First-principles data

Task: estimate the r²SCAN result for orthorhombic PbBrCl (Pnma).
Answer: total spin moment 0.00 μB per formula unit

Q: What does r²SCAN give for La8LuSc7SbAsSe12S8Br2 (P1)?
A: The total spin moment is 0.00 μB per formula unit.

Task: estimate the r²SCAN result for pyrochlore Co2Sb2O7.
Answer: total spin moment 0.00 μB per formula unit

Task: estimate the r²SCAN result for tetragonal Nb4AcO6 (P4/mmm).
Answer: total spin moment 0.00 μB per formula unit

Task: estimate the WC result for cubic AlPtCuRu (F-43m) (remark: doubtful).
Answer: total spin moment 0.00 μB per formula unit

Task: estimate the r²SCAN result for monoclinic Sn9CrO20 (C2/m) (remark: another spin order may be lower).
Answer: total spin moment 1.98 μB per formula unit

Q: What does r2SCAN+rVV10 give for LiIn3I6 (Fm-3m)?
A: The total spin moment is 0.00 μB per formula unit.

Task: estimate the r²SCAN result for orthorhombic Co2SiB2 (Cmmm).
Answer: total spin moment 0.00 μB per formula unit

Task: estimate the PBEsol+SOC result for MgCoNiIn (F-43m).
Answer: total spin moment 0.30 μB per formula unit

Task: estimate the r²SCAN result for monoclinic Tc3P (C2/m).
Answer: total spin moment 0.00 μB per formula unit

Task: estimate the r²SCAN result for AgBi2CuCl8 (P2/c).
Answer: total spin moment 0.00 μB per formula unit

Q: What does r²SCAN give for Ca12HfTi11(BO3)24 (P-1)?
A: The total spin moment is 0.00 μB per formula unit.

Task: estimate the r2SCAN+rVV10 result for MgSnF4 (C2).
Answer: total spin moment 0.00 μB per formula unit

Task: estimate the r²SCAN result for monoclinic InMg2AgS4 (Cm).
Answer: total spin moment 0.00 μB per formula unit

Task: estimate the r2SCAN+U result for orthorhombic NiAl5O12H6 (Pmn21) (remark: the magnetic order is undecided).
Answer: total spin moment 1.00 μB per formula unit

Task: estimate the GGA-PBE result for orthorhombic MnVB2 (Amm2).
Answer: total spin moment 1.57 μB per formula unit